Computed values

Within DFT-r2SCAN, scheelite-type calcium selenate is found to have a static dielectric constant of 9.6.

The (111) surface of CeN (Fm-3m) (ending in half a plane of N over Ce) was studied in DFT-r2SCAN, where its tensile surface stress averaged over directions equals -1.1 N/m.

monoclinic Ag<sub>5</sub>SbO<sub>4</sub> (C2/m, monoclinic) was studied in DFT-r2SCAN, where its states at Fermi level with spin-orbit coupling equals 0.12 per eV per atom.

Within r²SCAN+U, cubic K<sub>2</sub>NpHfO<sub>6</sub> (Fm-3m, cubic) is found to have a formation energy of -3.03 eV/atom.

Within r²SCAN+rVV10 with HSE06 band edges, C2/c PrNbO4(22-1) on Fd-3m Si(111) (remark: 4f levels left out) is found to have a valence offset (film less substrate) of -4.03 eV and a conduction offset (film less substrate) of 0.0905 eV.

Within DFT (LDA), tetragonal ZnTl<sub>2</sub>SnAs<sub>4</sub> (I-42m, tetragonal) is found to have a volume of 26.8 Å³/atom.

trigonal K<sub>3</sub>NaP<sub>2</sub>O<sub>6</sub>F<sub>2</sub> (P-3m1, trigonal) was studied in DFT-r2SCAN, where its strongest infrared line equals 1163 cm-1, its strongest infrared line's intensity equals 2514 km/mol, its total infrared intensity equals 4878 km/mol and its highest polar longitudinal frequency equals 1223 cm-1.

Within r²SCAN+rVV10, tungsten(110) (Im-3m) with a ScNi<sub>2</sub>(110) (Fd-3m) overlayer is found to have a work of separation of 4.64 J/m², a shortest distance across of 2.27 Å and a contact potential of -0.689 eV.

Within GFN1-xTB (tight binding), rhombohedral Ga<sub>4</sub>AlN<sub>5</sub> (R3m, rhombohedral) (remark: without LO-TO splitting) is found to have a highest zone-center phonon frequency of 528 cm-1.

tetragonal Ca<sub>5</sub>Pd<sub>3</sub> (I4/mcm, tetragonal) was studied in DFT-r2SCAN, where its interband ε2 (0.5 eV) equals 76, its interband ε2 (0.75 eV) equals 46, its interband ε2 (1 eV) equals 29, its interband ε2 (1.25 eV) equals 19, its interband ε2 (1.5 eV) equals 17 and its interband ε2 (2 eV) equals 9.6.

orthorhombic TaCoNiPt (Pmmm, orthorhombic) was studied in DFT-r2SCAN, where its elastic constant (C44) equals 134 GPa, its elastic constant (C55) equals 156 GPa and its elastic constant (C66) equals 167 GPa.

Within r²SCAN+rVV10, trigonal BiAlS<sub>2</sub> (P3m1, trigonal) is found to have a mean Bader basin volume (Bi) of 29.5 Å³, a mean Bader basin volume (Al) of 4.5 Å³ and a mean Bader basin volume (S) of 25.5 Å³.

Within DFT-PBEsol, monoclinic Ca<sub>3</sub>Mg<sub>2</sub>Ge<sub>4</sub> (C2/m, monoclinic) is found to have a formation energy of -0.53 eV/atom.

Within DFT-r2SCAN, orthorhombic Ca<sub>3</sub>Au<sub>9</sub>Ga<sub>2</sub> (Pnnm, orthorhombic) is found to have a resistivity times mean free path along worst axis of 25.4 ×10⁻¹⁶ Ω m².

Within rVV10, As2OSe2 (C2/m) is found to have a calculated band gap of 0.69 eV.

rhombohedral barium arsenate (R-3m, rhombohedral) was studied in DFT-HSE06, where its calculated least direct gap equals 6.54 eV, its density equals 5.55 g/cm³ and its energy above competing phases equals -152 meV/atom. Experiment gives it a density of 5.6 g/cm³ (trigonal).